Calculated properties

r²SCAN run on Sr-Cd compound Sr5Cd3 (space group I4/mcm), (001) face (remark: on the Sr side of (001), next to Sr, at a higher saddle than the lowest, with the bond at 0.98 Å) finished: transition-state energy for splitting H2 in r2SCAN = 0.13 eV